Calculated properties

Task: estimate the HSE06 with spin–orbit coupling result for hole-type charge carriers in α-AlH₃.
Answer: highest power factor over relaxation time (300 K) 59 ×10¹⁰ W/(m K² s), highest power factor over relaxation time (600 K) 100 ×10¹⁰ W/(m K² s) and highest power factor over relaxation time (900 K) 130 ×10¹⁰ W/(m K² s)

Task: estimate the r2SCAN+rVV10 result for melt-quenched amorphous (SiO₂)₀.₅₉₄(La₂O₃)₀.₁₄₃(BaO)₀.₂₆₃ (remark: a learned potential made the glass).
Answer: density 4.26 g/cm³

Task: estimate the r2SCAN shifted to the HSE06 gap result for Tl₄Sb₂O₅ (space group Cm).
Answer: refractive index at long wavelengths 2.28, electronic permittivity 5.20, refractive index at 589 nm 2.45, birefringence at long wavelengths 0.089, birefringence at 589 nm 0.092 and onset of direct absorption at 1 per μm 2.94 eV

Q: What does r2SCAN with spin–orbit coupling give for hole-type charge carriers in ordered Hg₀.₂Cd₀.₈Te (space group R3m) (remark: The undoped crystal's own electrons and holes change the coefficient by 10 μV/K or more up to 10¹⁸ per cm³ at 600 K and up to 10¹⁹ at 900 K, and the second set's often at heavier doping and lower temperature too. Those values, of which some even have their sign reversed, hang on the gap, and on giving electrons and holes the same relaxation time. r2SCAN usually makes a gap too narrow. HSE06 gives these bands a gap of 0.75 eV)?
A: The Seebeck coefficient at 600 K (doping 1e+18 per cm³) is 394 μV/K, the Seebeck coefficient at 600 K (doping 1e+19 per cm³) is 311 μV/K, the Seebeck coefficient at 600 K (doping 1e+20 per cm³) is 140 μV/K and the Seebeck coefficient at 600 K (doping 1e+21 per cm³) is 58 μV/K.

Task: estimate the r²SCAN result for CaAu₆Ge₂ (space group P4/mmm).
Answer: states at the Fermi level per eV per atom of its element (Ca 3d) 0.24, states at the Fermi level per eV per atom of its element (Au 5d) 0.093, states at the Fermi level per eV per atom of its element (Ge 4s) 0.089 and states at the Fermi level per eV per atom of its element (Ge 4p) 0.32

Task: estimate the r2SCAN+rVV10 with HSE06 band edges result for the point defect N_{Te} in CdZn₂Te₃ (space group Cc) (site 4a at 0.11 0.42 0.37, in the growth that favours it most).
Answer: formation energy with Fermi level at valence band top (charge 0) 2.95 eV and formation energy with Fermi level at valence band top (charge -1) 3.01 eV

Task: estimate the HSE result for RbMnBr₃ (space group P6₃cm).
Answer: electronic permittivity 3.17, refractive index 1.78, birefringence 0.057, reflectance below the gap 0.079 and electronic polarisability 15.4 Å³ per formula unit

Q: What does GGA-PBEsol give for LuBiO₃ (space group R-3)?
A: The volume is 14.7 Å³ per atom.

Q: What does LDA (VWN) give for Zr₃C₂ (space group R-3c)?
A: The density of states within about 0.2 eV of the Fermi level is 0.596 states/eV per atom.

Q: What does SCAN give for MgVPO₂F₈ (space group Cm) (remark: doubtful: it includes the strain energy of another functional's geometry)?
A: The energy of formation is -2.90 eV per atom.

Q: What does r²SCAN give for CoCuSb (space group P4/nmm)?
A: The states at the Fermi level is 0.35 per eV per atom.

Q: What does r²SCAN give for TiNb₂NiSi₄ (space group Pm)?
A: The energy of formation is -0.48 eV per atom.

Q: What does r2SCAN+rVV10 give for cobalt aluminide (110) on top of rock salt-structured hafnium nitride (110)?
A: The work of separation is 3.43 J/m², the work of adhesion (at most twice the metal's surface energy) is 3.43 J/m², the contact angle is 74 degrees and the spacing is 2.20 Å.

Q: What does r2SCAN+rVV10 give for orthorhombic SrSi₆N₈(010) with an orthorhombic ditungsten carbide (010) overlayer (remark: this method failed a lab check: work of separation)?
A: The work of separation is 2.97 J/m².

Task: estimate the HSE result for Dy₂NiAs₂ (space group P6₃/mmc).
Answer: undoped conductivity over relaxation time (a, 300 K) 100 ×10¹⁸ per Ω m s, undoped conductivity over relaxation time (a, 600 K) 110 ×10¹⁸ per Ω m s, undoped conductivity over relaxation time (a, 900 K) 120 ×10¹⁸ per Ω m s, undoped conductivity over relaxation time (c, 300 K) 48 ×10¹⁸ per Ω m s, undoped conductivity over relaxation time (c, 600 K) 46 ×10¹⁸ per Ω m s and undoped conductivity over relaxation time (c, 900 K) 43 ×10¹⁸ per Ω m s

Q: What does r2SCAN+rVV10 and r2SCAN give for SrLaCuSe₂S (space group Cmcm)?
A: The strongest infrared line is 251 cm-1, the strongest infrared line's intensity is 362 km/mol, the total infrared intensity is 1583 km/mol and the highest polar longitudinal frequency is 293 cm-1.